Ni2PtAl3 [P3m1], +1% (10-10) biaxial strain, out-of-plane dimension fixed
functional: HSE
density of electronic states g(E) within roughly 0.2 eV on either side of the Fermi level: 0.339 states/eV per atom
ΔE vs. the undeformed cell: 2.654 meV per atom
mean in-plane stress σ_∥ (positive = tensile): 3.218 GPa

Au4BC [P4/mmm]
functional: r²SCAN
density of electronic states g(E) within roughly 0.2 eV on either side of the Fermi level: 0.508 states/eV per atom

InSn [P4/mmm]
functional: HISS
density of electronic states g(E) within roughly 0.2 eV on either side of the Fermi level: 0.421 states/eV per atom
average v_F: 12.66 10⁵ m/s

RuGe2Al6 [P-62m]
functional: HSEsol
density of electronic states g(E) within roughly 0.2 eV on either side of the Fermi level: 0.215 states/eV per atom

In2GaAs2Bi [Cm]
functional: HSE
density of electronic states g(E) within roughly 0.2 eV on either side of the Fermi level: 0.015 states/eV per atom

Ta2Ti4CN2 [C2]
functional: r2SCAN+SOC
density of electronic states g(E) within roughly 0.2 eV on either side of the Fermi level: 0.638 states/eV per atom

TiCu2 [Cmcm], uniaxial strain ε = +1.5% along [001]
functional: r²SCAN
density of electronic states g(E) within roughly 0.2 eV on either side of the Fermi level: 0.531 states/eV per atom
ΔE vs. the undeformed cell: 2.108 meV per atom
uniaxial stress (+ tensile, − compressive): 3.226 GPa

VPd [Pmma], +1.5% strain along [100], no Poisson relaxation
functional: GGA-PBEsol
density of electronic states g(E) within roughly 0.2 eV on either side of the Fermi level: 1.262 states/eV per atom
average v_F: 2.695 10⁵ m/s
ΔE vs. the undeformed cell: 3.604 meV per atom
uniaxial stress (+ tensile, − compressive): 5.328 GPa

GeSn6C [P3m1], -1.2% biaxial strain in the (0001) plane
functional: r²SCAN
density of electronic states g(E) within roughly 0.2 eV on either side of the Fermi level: 0.310 states/eV per atom
ΔE vs. the undeformed cell: 2.599 meV per atom
mean in-plane stress σ_∥ (positive = tensile): -1.256 GPa

Ru2AgGa4 [I4/mmm]
functional: BEEF-vdW
density of electronic states g(E) within roughly 0.2 eV on either side of the Fermi level: 0.500 states/eV per atom

Pd2AuAl [P4/mmm]
functional: DFT-LDA
density of electronic states g(E) within roughly 0.2 eV on either side of the Fermi level: 0.294 states/eV per atom
average v_F: 8.149 10⁵ m/s
Voigt–Reuss–Hill shear modulus: 55.80 GPa
Hill-averaged Young's modulus: 152.9 GPa
elastic stiffness coefficient c11: 252.4 GPa
elastic stiffness coefficient c12: 155.4 GPa

LiLaSn2 [Cmcm], (100) surface, 11.3 Å film
functional: r²SCAN
density of electronic states g(E) within roughly 0.2 eV on either side of the Fermi level: 0.401 states/eV per atom

Bi2SbS [R-3m]
functional: r²SCAN
remark: doubtful
density of electronic states g(E) within roughly 0.2 eV on either side of the Fermi level: 0.579 states/eV per atom
average v_F: 8.887 10⁵ m/s

VW2GeSi5(100) [Fmm2], 4.5-Å-thick slab
functional: HSE
density of electronic states g(E) within roughly 0.2 eV on either side of the Fermi level: 0.389 states/eV per atom

Ir2ZnGe [P4/mmm]
functional: r²SCAN
density of electronic states g(E) within roughly 0.2 eV on either side of the Fermi level: 0.371 states/eV per atom
Drude ħω_p (rms average over x, y and z): 4.940 eV
Drude plasma frequency for light polarized in the basal plane: 5.161 eV
Drude plasma frequency for light polarized along c: 4.466 eV
mean ρ_0 × λ over crystal directions: 17.72 10⁻¹⁶ Ω m²
bulk resistivity × MFP, basal plane: 15.60 10⁻¹⁶ Ω m²

MoAs [P4/nmm], in the MoSi lattice
functional: HSE
density of electronic states g(E) within roughly 0.2 eV on either side of the Fermi level: 0.333 states/eV per atom
average v_F: 7.641 10⁵ m/s

InSnO2 [R-3m]
functional: SOGGA
density of electronic states g(E) within roughly 0.2 eV on either side of the Fermi level: 0.127 states/eV per atom

MgAg3B [P6_3/mmc], in the MgRh3B lattice
functional: TASK
density of electronic states g(E) within roughly 0.2 eV on either side of the Fermi level: 0.184 states/eV per atom

TaRhNi4 [F-43m], under biaxial strain of -1% in the (111) plane
functional: r²SCAN
density of electronic states g(E) within roughly 0.2 eV on either side of the Fermi level: 1.008 states/eV per atom
ΔE vs. the undeformed cell: 3.478 meV per atom
mean in-plane stress σ_∥ (positive = tensile): -4.829 GPa

TaNb3Mo4 [Pmmm], +1.6% strain along [010], no Poisson relaxation
functional: DFT-LDA
density of electronic states g(E) within roughly 0.2 eV on either side of the Fermi level: 0.630 states/eV per atom

Nb2ZrSeTe5 [P3m1], +2.4% (0001) biaxial strain, out-of-plane dimension fixed
functional: rev-vdW-DF2
density of electronic states g(E) within roughly 0.2 eV on either side of the Fermi level: 0.691 states/eV per atom
mean in-plane stress σ_∥ (positive = tensile): 2.558 GPa

MgRuCoGe [F-43m], (110) surface, 18.8 Å film
functional: GGA-PBEsol
density of electronic states g(E) within roughly 0.2 eV on either side of the Fermi level: 0.844 states/eV per atom

TiTaGaC [P-3m1]
functional: r2SCAN+SOC
density of electronic states g(E) within roughly 0.2 eV on either side of the Fermi level: 0.284 states/eV per atom

LaGa2Si2 [P-3m1]
functional: DFT-LDA
density of electronic states g(E) within roughly 0.2 eV on either side of the Fermi level: 0.412 states/eV per atom